DFT results

compound & space group & theory & Sommerfeld coefficient [mJ/(mol K²)] \\
\hline
GeV$_2$S$_4$Se$_2$ & P-3m1 & PBEsol+DMFT & 36.162 \\
PdWS$_2$Se$_2$ & C2/m & PBEsol+DMFT & 7.644 \\
Ti2Ag3 & I4/mmm & PBEsol+DMFT & 27.710 \\
WMo2NbC4 & Imm2 & PBEsol+DMFT & 8.136 \\